Cu2GeTe3 (copper germanium telluride) (space group #44)
functional: r2SCAN+rVV10
reflectance dip wavelength: 650 nm
reflectance at the dip: 30 %

Ba5Ga5Sn (space group P-6m2)
functional: r2SCAN meta-GGA
reflectance dip wavelength: 470 nm
reflectance at the dip: 46 %

TaAgZn2 (space group P4/mmm)
functional: r2SCAN meta-GGA
reflectance dip wavelength: 420 nm
reflectance at the dip: 42 %